## WPd6Zn (space group P4/mmm)
r²SCAN results
Re εr at 633 nm wavelength: 5.8
imaginary relative permittivity (2nk) at 633 nm: 40

## IrMnTe (space group F-43m)
GGA-PBEsol results
frequency of the lowest Γ-point optical mode (negative values denote imaginary frequencies): 169.6 1/cm

## MgSe3Zn2 (space group Cc), n-type conduction
HSE06 + spin-orbit coupling results
Seebeck coefficient at 300 K and a carrier concentration of 1e+18 cm⁻³: -260 uV/K
Seebeck coefficient at 300 K and a carrier concentration of 1e+19 cm⁻³: -99 uV/K
Seebeck coefficient at 300 K and a carrier concentration of 1e+20 cm⁻³: -25 uV/K

## orthorhombic BaGeO3(001)/TiO2(101) (I41/amd)
r²SCAN+rVV10 with HSE06 band edges results
VBM of BaGeO3 relative to TiO2: 0.0520 eV
CBM of BaGeO3 relative to TiO2: 1.96 eV

## BaZnO2 (barium zincate) (space group Pnma)
r²SCAN results
EFG Vzz (Ba): 3.87 ×10²¹ V/m²
quadrupole asymmetry parameter for barium: 0.90
magnitude of the Ba quadrupole coupling constant: 22.1 MHz
highest-frequency Ba NQR line: 12.4 MHz
EFG Vzz (Zn): -9.69 ×10²¹ V/m²
quadrupole asymmetry parameter for zinc: 0.38

## Cl9Cs3Fe2 (space group P-3m1)
r²SCAN+U+rVV10 results
energy above the convex hull: 29 meV/atom
volumetric mass density: 3.58 g/cm³

## cubic InP(100) on an orthorhombic BaGeO3(001) substrate
r²SCAN+rVV10 results
work of interfacial separation: 0.761 J/m2
minimum distance across the interface d_min: 2.17 Å
interfacial dipole energy: 1.56 eV

## CuAsSe4 (space group C2/m)
AM05 results
mean density of states in a window of roughly ±0.2 eV centred on EF: 0.503 states/eV per atom

## In6O12Po (space group R-3)
r²SCAN shifted to the HSE06 gap results
index of refraction at 589 nm for light polarized perpendicular to the c-axis: 2.29
n (E ∥ c, λ = 589 nm): 2.23

## AgNi5Te8 (space group F-43m)
r²SCAN results
density of states at the Fermi level with spin-orbit coupling: 0.64 per eV per atom

## FeMnS2 (space group P-4m2), temp. 600 K
r²SCAN+rVV10 results
wavenumber below which modes carry 50% of the heat in a polycrystal with 100 nm grains: 66 1/cm
wavenumber below which modes carry 90% of the heat in a polycrystal with 100 nm grains: 152 1/cm

## ClN12Rb7 (space group R-3)
r²SCAN results
magnetic moment: 0.3 μB/atom

## CaAl2S4 (space group Cccm)
r²SCAN results
bulk modulus: 44 GPa

## CdNPPu (space group R-3m)
r²SCAN results
average volume of plutonium atoms by Bader partitioning: 18.5 Å³
average volume of cadmium atoms by Bader partitioning: 18.6 Å³
average volume of phosphorus atoms by Bader partitioning: 23.2 Å³
average volume of nitrogen atoms by Bader partitioning: 14.1 Å³

## EuINiO6 (space group P312)
r²SCAN results
volumetric mass density: 6.25 g/cm³

## WMoRuPt (space group Pmmm)
r²SCAN results
nearest-neighbour Ru–Pt distance: 2.75 Å
nearest-neighbour W–Mo distance: 2.75 Å